Simulation summary

According to DFT (r2SCAN), cubic ordered Fe3Si0.5Ge0.5 [Pm-3] (1 + 1 superlattice) has a D(E) averaged from about 0.4 eV below to about 0.4 eV above E_F of 0.435 states/eV per atom, a spin polarization ratio near the Fermi energy of -29.57 %, a Hill shear modulus of 82.05 GPa, a Hill-averaged Young's modulus of 212.0 GPa, a highest phonon frequency at q = 0 for the cell used in the calculation of 375.8 cm-1 and a largest atomic spin magnetic moment of 2.754 Bohr magnetons.
At the DFT (PBEsol) level, Ni7Ge4 [P-6m2] shows a D(E) averaged from about 0.4 eV below to about 0.4 eV above E_F of 0.542 states/eV per atom.
According to DFT (r2SCAN), Pt substituting for Rh in Mg2NbRh4In [P4/mmm] (1 in 16) has a D(E) averaged from about 0.4 eV below to about 0.4 eV above E_F of 0.367 states/eV per atom.
At the DFT (r2SCAN) level, a neutral cobalt antisite on the boron site in hexagonal CeCo3B2 (cerium cobalt boride) [P6/mmm] (36-atom cell) shows a D(E) averaged from about 0.4 eV below to about 0.4 eV above E_F of 0.678 states/eV per atom.
At the HISS level, trigonal Pt3 Se5 Te3 Zr1 [P3m1] shows a D(E) averaged from about 0.4 eV below to about 0.4 eV above E_F of 0.237 states/eV per atom.
According to DFT (PBEsol), monoclinic Ca-Ni-Ga compound Ca2Ni2Ga [C2/m] has a D(E) averaged from about 0.4 eV below to about 0.4 eV above E_F of 0.584 states/eV per atom.
At the vdW-DF3-opt2 level, monoclinic Au-In-Sn compound Au10InSn [C2/m] shows a D(E) averaged from about 0.4 eV below to about 0.4 eV above E_F of 0.310 states/eV per atom.
At the SOGGA11 level, rhombohedral Sr-Pt-Pd compound Sr4Pt2Pd [R-3m] shows a D(E) averaged from about 0.4 eV below to about 0.4 eV above E_F of 0.373 states/eV per atom.
At the DFT (r2SCAN) level, HfMn3Mg8 [P3m1] shows a D(E) averaged from about 0.4 eV below to about 0.4 eV above E_F of 0.549 states/eV per atom, a spin polarization ratio near the Fermi energy of -38.75 % and a largest atomic spin magnetic moment of 4.347 Bohr magnetons.
At the DFT (r2SCAN) level, a neutral silver monovacancy (site 1 of 2) in trigonal Ag1 Sb1 Te2 [P-3m1] (36-atom cell) shows a D(E) averaged from about 0.4 eV below to about 0.4 eV above E_F of 0.501 states/eV per atom.
At the DFT (LDA) level, orthorhombic Y-Sc compound Y2Sc [Cmcm] (on the lattice of La2Sc) shows a D(E) averaged from about 0.4 eV below to about 0.4 eV above E_F of 1.768 states/eV per atom.
According to DFT (r2SCAN), cubic Ca3MgC (calcium magnesium carbide) [Pm-3m] has a D(E) averaged from about 0.4 eV below to about 0.4 eV above E_F of 0.901 states/eV per atom.
According to hybrid DFT (HSE06), monoclinic Sn5Te6 (tin telluride) [C2/m] has a D(E) averaged from about 0.4 eV below to about 0.4 eV above E_F of 0.451 states/eV per atom.
At the HISS level, arsenic on the sulfur site (site 4 of 4) in orthorhombic TaW3S8 (tantalum tungsten sulfide) [Imm2] (1 in 16) shows a D(E) averaged from about 0.4 eV below to about 0.4 eV above E_F of 0.174 states/eV per atom.
At the HISS level, antimony on the germanium site (site 1 of 3) in orthorhombic La2Cu3MnGe4 (lanthanum copper manganese germanide) [C222] (1 in 12) shows a D(E) averaged from about 0.4 eV below to about 0.4 eV above E_F of 0.195 states/eV per atom, a spin polarization ratio near the Fermi energy of 25.80 %, a net μ_spin per cell of 12.7 Bohr magnetons and a largest atomic spin magnetic moment of 4.329 Bohr magnetons.
According to DFT (r2SCAN), orthorhombic Ta-Ru-Pt-Pd compound TaRuPtPd [Pmmm] has a D(E) averaged from about 0.4 eV below to about 0.4 eV above E_F of 0.560 states/eV per atom.